Calculated properties

Q: What does Boltzmann equation in r²SCAN give for orthorhombic LuAlGeO5 (Pbam) (temperature: 300)?
A: The mean lattice thermal conductivity at 300 K by the Boltzmann equation in r2SCAN is 7.98 W/(m K), the lattice thermal conductivity in r2SCAN at 300 K in the worst direction is 6.80 W/(m K), the ratio of the best direction's lattice thermal conductivity to the worst's at 300 K by the Boltzmann equation in r2SCAN is 1.27, the mean width of the phonons, as a share of their frequency, at 300 K by the Boltzmann equation in r2SCAN is 1.59 % and the share of the lattice thermal conductivity that is tunnelling between modes at 300 K by the Boltzmann equation in r2SCAN is 7.70 %.